Computed values

IrSi2 (Fm-3m) | PBEsol+SOC | density of states within about 0.2 eV of the Fermi level 0.324 states/eV per atom | mean Fermi velocity 7.859 10⁵ m/s
hcp Rh (P63/mmc), at 12 GPa | DFT-HSE06 | density of states within about 0.2 eV of the Fermi level 1.238 states/eV per atom
MgY2Ga2 (P4/mbm), (100) surface, 7.3 Å film | DFT-HSE06 (remark: doubtful) | density of states within about 0.2 eV of the Fermi level 0.709 states/eV per atom
rhombohedral PbRhF6 (R-3m), cell parameters taken from BaRhF6 | AM05 | density of states within about 0.2 eV of the Fermi level 0.792 states/eV per atom
Ti3Fe2Ga (P4/mmm) | DFT-HSE06 | density of states within about 0.2 eV of the Fermi level 0.299 states/eV per atom | shear modulus (Hill average) 100.2 GPa | Young's modulus (Hill average) 252.4 GPa | elastic constant C11 325.8 GPa | elastic constant C12 80.08 GPa | elastic constant C13 137.5 GPa
orthorhombic Zr2PtSi2 (Immm), (100) surface, 7.6 Å slab | DFT-HSE06 | density of states within about 0.2 eV of the Fermi level 0.506 states/eV per atom
NbWSnS6 (Cm) | r2SCAN+D3(BJ) | density of states within about 0.2 eV of the Fermi level 0.344 states/eV per atom
Cu2GaSi (P4/mmm), on the lattice of Ni2GaSi | DFT (LDA) | density of states within about 0.2 eV of the Fermi level 0.358 states/eV per atom
tetragonal Sc4RuCo (P4/mmm), ε_biax = +1.5% in the (001) plane | PBEsol+SOC | density of states within about 0.2 eV of the Fermi level 0.751 states/eV per atom | largest spin moment on one atom 0.703 μB | largest orbital moment on one atom, in size 0.035 μB
tetragonal MnCo2Pd (P4mm) | PBEsol+SOC | density of states within about 0.2 eV of the Fermi level 0.802 states/eV per atom | largest spin moment on one atom 3.513 μB | largest orbital moment on one atom, in size 0.090 μB
rhombohedral barium hexafluoroiridate(IV) (R-3m), ε_biax = +0.75% in the (11-20) plane | AM05+SOC (remark: doubtful: the run may have ended in a false, metastable or unconverged electronic or spin state) | density of states within about 0.2 eV of the Fermi level 0.703 states/eV per atom | largest spin moment on one atom 0.006 μB
MoCr8, (101) film, about 8 Å thick ({310} on the underlying cubic axes), with Fe for the outermost Cr | DFT-PBEsol | density of states within about 0.2 eV of the Fermi level 1.119 states/eV per atom | spin polarisation near the Fermi level -5.80 % | largest spin moment on one atom 2.220 μB
tetragonal Hf4ZrRh (P4/mmm) | DFT-HSE06 | density of states within about 0.2 eV of the Fermi level 0.725 states/eV per atom
orthorhombic VRh (Cmmm), ε_biax = +1.5% in the (100) plane | DFT-HSE06 | density of states within about 0.2 eV of the Fermi level 0.218 states/eV per atom | mean Fermi velocity 4.414 10⁵ m/s | energy relative to the unstrained cell 8.608 meV/atom | mean in-plane stress, positive in tension 6.907 GPa
cubic TiPd7 (Fm-3m), +3% equibiaxial strain in (001), other strain components zero | DFT-HSE06 | density of states within about 0.2 eV of the Fermi level 0.595 states/eV per atom | energy relative to the unstrained cell 29.89 meV/atom | mean in-plane stress, positive in tension 9.954 GPa
hexagonal TiPd2Al (P63/mmc) | DFT-HSE06 | density of states within about 0.2 eV of the Fermi level 0.464 states/eV per atom
orthorhombic Pt5Ag3 (Amm2), +1% equibiaxial strain in (001), other strain components zero | DFT-HSE06 | density of states within about 0.2 eV of the Fermi level 0.584 states/eV per atom
tetragonal NbCoSi (P4/nmm) | rMS-RPBEl | density of states within about 0.2 eV of the Fermi level 0.470 states/eV per atom
cubic NbAgNi4 (F-43m) | DFT-HSE06 | density of states within about 0.2 eV of the Fermi level 0.436 states/eV per atom | shear modulus (Hill average) 83.17 GPa | Young's modulus (Hill average) 220.3 GPa | elastic constant C11 306.0 GPa | elastic constant C12 161.0 GPa | elastic constant C44 91.14 GPa
monoclinic TaPdTe4 (Cm), ε_biax = +0.5% in the (100) plane | rev-vdW-DF2 | density of states within about 0.2 eV of the Fermi level 0.542 states/eV per atom | energy relative to the unstrained cell 0.362 meV/atom | mean in-plane stress, positive in tension 0.483 GPa
rhombohedral Au2Cd3 (R-3m) | optB88-vdW | density of states within about 0.2 eV of the Fermi level 0.332 states/eV per atom
rhombohedral Fe2Sb3 (R-3c), ε_biax = -0.75% in the (0001) plane | r2SCAN+rVV10 | density of states within about 0.2 eV of the Fermi level 0.678 states/eV per atom | spin polarisation near the Fermi level -26.67 % | largest spin moment on one atom 2.390 μB
SrCuGe (P63/mmc) | DFT-PBEsol | density of states within about 0.2 eV of the Fermi level 0.823 states/eV per atom
monoclinic Hf2IrAl5 (C2/m), cell parameters taken from Ti2IrAl5 | HSE03 | density of states within about 0.2 eV of the Fermi level 0.329 states/eV per atom
trigonal TiNbNi2Zn2 (P-3m1), +2% strain applied along the [1-100] axis | rMS-RPBEl | density of states within about 0.2 eV of the Fermi level 0.436 states/eV per atom
tetragonal PdCo8 (I4/mmm) | r2SCAN+rVV10 | density of states within about 0.2 eV of the Fermi level 0.727 states/eV per atom | spin polarisation near the Fermi level -64.56 % | largest spin moment on one atom 1.969 μB
tetragonal ZrPd (P4/nmm) | PBEsol+SOC | density of states within about 0.2 eV of the Fermi level 0.841 states/eV per atom
Ni3Tl2SeS (R3m), on the lattice of Pd3Tl2SeS | DFT-r2SCAN | density of states within about 0.2 eV of the Fermi level 0.869 states/eV per atom | elastic constant C11 26.80 GPa | elastic constant C12 22.38 GPa | elastic constant C13 11.83 GPa | elastic constant C33 22.90 GPa | elastic constant C44 15.56 GPa
TaSSe, 2D slab, cell parameters taken from MoSSe | DFT-r2SCAN | density of states within about 0.2 eV of the Fermi level 0.778 states/eV per atom
tetragonal AgPt2Ga (I4/mmm), cell parameters taken from MgPt2Ga | DFT-PBEsol | density of states within about 0.2 eV of the Fermi level 0.258 states/eV per atom | mean Fermi velocity 9.744 10⁵ m/s | Drude plasma energy (mean over directions) 7.015 eV | Drude plasma energy (in the basal plane) 6.205 eV | Drude plasma energy (along c) 8.403 eV | resistivity times mean free path, ρλ (mean over directions) 10.67 10⁻¹⁶ Ω m²
monoclinic Nb6Cr (C2/m), -0.5% strain applied along the [100] axis | DFT-PBEsol | density of states within about 0.2 eV of the Fermi level 1.255 states/eV per atom | energy relative to the unstrained cell 0.011 meV/atom | uniaxial stress, positive in tension -0.435 GPa
Sn2GeSi2 (R-3m) | DFT-PBEsol | density of states within about 0.2 eV of the Fermi level 0.139 states/eV per atom